First-principles data

tetragonal MgRuSn (P4/nmm, No. 129)
functional: r²SCAN
elastic constant C11: 152 GPa
elastic constant C12: 31.5 GPa
elastic constant C13: 55.0 GPa
elastic constant C33: 142 GPa
elastic constant C44: 18.1 GPa
elastic constant C66: 58.8 GPa